Calculated properties

formula; symmetry; functional; remark; total magnetic moment [μB per formula unit]
ThBeSn; I4_1md; r2SCAN meta-GGA; -; 0.00
MgZnSc3SbS8; R3m; HSE06 hybrid DFT; -; 0.00
Nb2Co8NiTa; P3m1; vdW-DF; another spin order may be lower; 1.54
Mg(NO3)3; Cc; r2SCAN meta-GGA; -; 1.00
LiSi8; P-43m; DFT (PBEsol); -; 0.00
Rb8Na2LiInAl4F24; P4/mmm; r2SCAN meta-GGA; -; 0.00
Sr3CoIrO6; R-3c; r2SCAN meta-GGA; -; 4.00
Mn5Fe2Pt7; P4/mmm; DFT (PBEsol); not the ground state; 28.11
Sc2O2ICl; P4mm; r2SCAN+D4; -; 0.00
V3WCr2; P4/mmm; r2SCAN meta-GGA; -; 0.00
NaAcS2; R-3m; HSE06 hybrid DFT; -; 0.00
Ra3Au2O4Br2; I4/mmm; rev-vdW-DF2; -; 0.00
YAu4P2F; P2_1/m; r2SCAN+rVV10; -; 0.00
K2CN2 (potassium carbodiimide); C2/m; r2SCAN+rVV10; -; 0.00
Gd4GeO8; Pnma; r2SCAN meta-GGA; -; 0.00
tetragonal Heusler Pt2MnGa; -; r2SCAN meta-GGA; -; 4.4
BaGa2Te4; P4/nbm; r2SCAN+rVV10; -; 0.00
CsRh3PbS2; R-3m; r2SCAN meta-GGA; -; 0.00
MnTi3S8; R-3m; r2SCAN+rVV10; -; 0.00
MnRh2In; P4/mmm; optB86b-vdW; -; 4.31
Hf2Mn3SiH3; R3m; r2SCAN meta-GGA; -; 0.00
HgMo3Se6; P-6m2; r2SCAN+rVV10; -; 0.00
lanarkite (monobasic lead sulfate); -; r2SCAN meta-GGA; -; 0.00
TiW7; P4/mmm; r2SCAN meta-GGA; -; 0.00